Within r2SCAN meta-GGA, Ni₃SnSbS₂ (R3̄m, no. 166) is found to have a total magnetic moment per formula unit of 0.00 μB.

Ba2MnF6 (Cmce) was studied in PBE+U, where its magnetic moment equals 0.00 μB/formula unit.

Na2PbCl6 (P312) was studied in r2SCAN meta-GGA, where its total magnetic moment equals 0.00 μB per formula unit.

Within r2SCAN meta-GGA, LuZrPd6 (Fm-3m) is found to have a total magnetic moment per formula unit of 0.00 μB.

CsMn₂Bi₂ (C2/m, no. 12) was studied in r2SCAN meta-GGA, where its total spin moment equals 0.00 μB/formula unit.

Zr₂Ti₂CoIrSi₄ (C222, no. 21) was studied in r2SCAN meta-GGA (remark: another spin order may be lower), where its magnetic moment equals 2.08 μB/formula unit.

Within r²SCAN+rVV10, C₆H₁₂O₈·H₂O (C2/c, no. 15) is found to have a total magnetic moment per formula unit of 0.00 μB.

MnFe2Pd4Pt5 (Pmm2) was studied in GGA-PBEsol (remark: another spin order may be lower), where its total magnetic moment per formula unit equals 13.05 μB.